Calculated properties

CaRbBr2F in #123 by r²SCAN+rVV10 shifted to the HSE06 gap -> direct optical absorption onset E_onset at 1 μm⁻¹ 6.13 eV, theoretical onset–gap separation (E_onset − E_gap) 0.28 eV, direct optical absorption onset E_onset at 10 μm⁻¹ 6.60 eV, 589 nm absorption coefficient due to k-conserving transitions 0.00 per μm, theoretical maximum power conversion efficiency of a 0.5 μm thick solar cell from direct absorption 0.0 %